1. Y₈Ge₃BiTe₄ (R3̄m, #166): r²SCAN+rVV10 wavelength of the reflectance dip 420 nm, reflectance at the dip 32 %